Calculated properties

Q: What does r2SCAN give for MgTe [F-43m]?
A: The volume of the unit cell is 269.7 Å³ and the number of atoms in the cell is 8.

Task: estimate the OFR2 result for Ga2AlBSb4 [P3m1, No. 156].
Answer: unit-cell volume (8 atoms) 207.2 Å³

Q: What does r2SCAN give for ZrGeSi4N8 [I-4, No. 82]?
A: The unit cell volume is 300.9 Å³ and the number of atoms in the cell is 28.

Q: What does PBEsol give for TaV4Mo [F-43m, No. 216]?
A: The unit cell volume is 342.0 Å³ and the number of formula units Z is 4.

Q: What does r2SCAN give for Ca2La2IrRu3Sn4 [Fmm2]?
A: The volume of the conventional unit cell is 1172 Å³, the number of formula units Z is 4 and the volume per atom is 24.41 Å³.

Task: estimate the r2SCAN result for Sc2SnSb [Cmcm, No. 63].
Answer: conventional cell volume 395.2 Å³ and number of formula units Z 4

Q: What does r2SCAN+rVV10 give for KNaOsBr6 [P-31c, No. 163]?
A: The cell volume (18 atoms) is 576.0 Å³.

Q: What does r2SCAN+rVV10 give for PbGe3Br8 [R-3m, No. 166]?
A: The conventional cell volume (hexagonal axes) is 1110 Å³ and the number of formula units Z is 3.

Q: What does optB86b-vdW give for CdI2-type zirconium(IV) telluride?
A: The unit cell volume (Z = 1) is 89.16 Å³ and the volume per atom is 29.72 Å³.

Task: estimate the BEEF-vdW result for B1 chromium(III) nitride.
Answer: cell volume (Z = 4) 73.12 Å³ and volume per atom 9.140 Å³

Q: What does r2SCAN+rVV10 give for C3H3O3N2Br [P21/m, No. 11]?
A: The unit cell volume (Z = 2) is 274.1 Å³ and the volume per atom is 11.42 Å³.

Task: estimate the r2SCAN result for EuAgAs [P63/mmc, No. 194].
Answer: unit cell volume (Z = 2) 142.0 Å³

Q: What does LDA give for GeBiSbSe4 [I-4m2, No. 119]?
A: The unit-cell volume (14 atoms) is 362.1 Å³.

Task: estimate the r2SCAN result for ordered NaIn0.5Ga0.5S2 [I-42m, No. 121].
Answer: unit cell volume (16 atoms) 396.7 Å³

Q: What does HSE06+D3 give for 1T-stannic sulfide?
A: The volume of the unit cell is 65.34 Å³, the number of formula units Z is 1 and the volume per atom is 21.78 Å³.

Q: What does HSE06 give for BaPb3Sb2O [I4mm, No. 107]?
A: The volume of the unit cell (14 atoms) is 421.5 Å³ and the volume per atom is 30.11 Å³.

Task: estimate the r2SCAN result for LiScTiO4 [Pmc21, No. 26].
Answer: volume of the conventional unit cell 151.2 Å³ and number of atoms in the cell 14

Q: What does r2SCAN give for Ni2SnO4 [Fd-3m, No. 227]?
A: The volume of the conventional unit cell (Z = 8) is 619.9 Å³.

Task: estimate the r2SCAN result for YGaN2 [R-3m, No. 166].
Answer: cell volume V (hexagonal axes, 12 atoms) 143.7 Å³ and volume per atom 11.98 Å³

Task: estimate the MACE-MPA-0 (machine-learned potential) result for ordered CuTe0.5Se0.5 [P3m1, No. 156].
Answer: unit cell volume 267.9 Å³, number of atoms in the cell 12 and volume per atom 22.32 Å³

Q: What does PBE give for ilmenite sodium metabismuthate [R-3, No. 148]?
A: The unit-cell volume (hexagonal axes) is 464.7 Å³, the number of formula units Z is 6 and the volume per atom is 15.49 Å³.

Q: What does MACE-MPA-0 (machine-learned potential) give for Li3TaSe2Te2 [Cmm2, No. 35]?
A: The volume of the unit cell is 540.8 Å³ and the number of formula units Z is 2.

Q: What does r2SCAN give for FeNi2Ge2As [Pnma, No. 62]?
A: The unit cell volume (Z = 4) is 325.7 Å³.

Q: What does r2SCAN+D3(BJ) give for Cu6Zn [R-3, No. 148]?
A: The cell volume (hexagonal axes, Z = 3) is 239.9 Å³.